| crystal | space group | system | method | remark | result |
|---|---|---|---|---|---|
| Ni3O(OH)4 | P-3m1 | - | r2SCAN+U+rVV10 | - | DOS effective mass md* of the conduction band 0.39 mₑ; Nc at 300 K 6.2e+18 cm⁻³; CB1–CB2 separation within the CBM spin channel 0.16 eV; effective mass (holes) 3.0 mₑ; hole DOS effective mass 4.3 mₑ; Nv at 300 K 2.3e+20 cm⁻³ |
| Te7O6F30 | P-1 | - | r2SCAN+rVV10 | - | energy above the ground-state hull 2 meV atom⁻¹; crystal binding energy relative to isolated atoms 3.42 eV per atom; crystal density 4.59 g cm⁻³; ΔEf with SOC -1.985 eV per atom |
| amorphous As8Se92 | - | - | r2SCAN+rVV10 | a learned potential made the glass | mean Z*_As 1.58 e; mean Z*_Se -0.14 e |
| NH4MnAs3S6 | R3 | - | r2SCAN | - | number of electrons in occupied 2p states per N atom 4.2; occupied N 2p band center relative to the valence band maximum -9.36 eV; number of electrons in occupied 1s states per H atom 0.5; occupied H 1s band center relative to the valence band maximum -9.37 eV; number of electrons in occupied 3d states per Mn atom 5.3; occupied Mn 3d band center relative to the valence band maximum -2.49 eV |
| Eu1 O6 Pd1 Te1 | P312, no. 149 | - | r2SCAN | - | average net Bader charge per Eu atom 2.05 e; average net Bader charge per Pd atom 1.39 e; average net Bader charge per Te atom 3.39 e; average net Bader charge per O atom -1.14 e |
| Hf1 N2 Sc1 | P6₃/mmc, no. 194 | - | r2SCAN | - | magnitude of e²qQ/h at the Hf site 138 MHz; highest Hf NQR frequency 29.6 MHz; main component Vzz of the EFG tensor at N -0.42 ×10²¹ V/m²; EFG asymmetry (N) 0.00; magnitude of e²qQ/h at the N site 0.210 MHz; highest N NQR frequency 0.157 MHz |
| Rh1 Sb1 Se1 | P2₁3, no. 198 | - | r2SCAN with spin–orbit coupling | The undoped crystal's own electrons and holes change the coefficient by 10 μV/K or more up to 10¹⁹ per cm³ at 900 K, and the second set's often at heavier doping and lower temperature too. Those values hang on the gap, and on giving electrons and holes the same relaxation time. r2SCAN usually makes a gap too narrow. HSE06 gives these bands a gap of 1.13 eV | S_undoped(600 K) with DOS scattering 613 μV/K; S_undoped(900 K) with DOS scattering 359 μV/K |
| Ge1 Pr1 Rh1 | Pnma, no. 62 | - | r2SCAN | - | interband ε2 at 3 eV 10; interband ε2 at 5 eV 9.3 |
| F6 Fe1 Tl2 Zn1 | Immm, no. 71 | - | r2SCAN+U | - | main component Vzz of the EFG tensor at Tl -1.05 ×10²¹ V/m²; EFG asymmetry (Tl) 0.10; main component Vzz of the EFG tensor at Zn -1.04 ×10²¹ V/m²; EFG asymmetry (Zn) 0.22; magnitude of e²qQ/h at the Zn site 3.08 MHz; highest Zn NQR frequency 0.915 MHz |
| Cs3 In3 O16 P4 | C2/c, no. 15 | - | r2SCAN | - | average electron effective mass 0.52 mₑ |
| Co7 Hf4 Si6 | Im-3m, no. 229 | - | r2SCAN | - | reflectance at 450 nm 52 %; reflectance at 550 nm 49 %; reflectance at 633 nm 58 %; reflectance at 650 nm 59 % |
| Zr3B4 | Immm | - | r2SCAN | - | Weiss temperature 14 K |
| Ga1 In8 Pt3 | Pm-3m, no. 221 | (111) surface plane, 11.1 Å thick film | PBEsol | - | surface energy σ 0.79 J/m2 |
| O6 Pu1 Tl2 U1 | Fm-3m, no. 225 | - | r2SCAN | - | Nv at 300 K 2e+20 cm⁻³; energy separation to the next valence band of the same spin 0.20 eV; magnitude of the VBM offset between spin channels 0.68 eV |
| Cu3 Ge1 Se4 | I-42m, no. 121 | - | r2SCAN | - | G-modulus 26 GPa; E 69 GPa |
| Cs1 Cu2 Rb1 Se2 | P2₁/m, no. 11 | - | r2SCAN+rVV10 shifted to the HSE06 gap | - | refractive index along the c axis at 589 nm 1.90; refractive index n at 589 nm for polarisation normal to (100) 2.19; refractive index n along [010] at λ = 589 nm 2.57 |